Simulation summary

Within DFT-r2SCAN, CsNpBS4 [P21/m] is found to have a Np-site μ_spin magnitude (incl. SOC) of 2.77 μB and a spin contribution to the total magnetic moment with SOC of 2.87 μB per formula unit.